{"compound": "Pd6Pt3Zn", "space_group": "P21/m", "method": "r2SCAN", "E above hull [meV atom⁻¹]": 14, "energy of cohesion [eV per atom]": 4.47, "DOS at EF [per eV per atom]": 1.38, "γ_bare [mJ/(mol K²)]": 32.4, "density [g/cc]": 14.45, "ΔHf (incl. SOC) [eV per atom]": -0.163}
{"compound": "Ga2Pt2Ba", "space_group": "Fddd", "method": "r2SCAN", "E above hull [meV atom⁻¹]": 18, "energy of cohesion [eV per atom]": 4.72, "DOS at EF [per eV per atom]": 0.26, "γ_bare [mJ/(mol K²)]": 3.10, "density [g/cc]": 9.59, "ΔHf (incl. SOC) [eV per atom]": -0.875}